DFT results

We ran r2SCAN+rVV10 on Ag₂HgSnSe₃S in Cm and found that its principal component of the electric field gradient at the silver site is -6.02 ×10²¹ V/m², its η_Q(Ag) is 0.55, its principal component of the electric field gradient at the tin site is 1.89 ×10²¹ V/m², its η_Q(Sn) is 0.94, its principal component of the electric field gradient at the sulfur site is 10.7 ×10²¹ V/m² and its η_Q(S) is 0.50.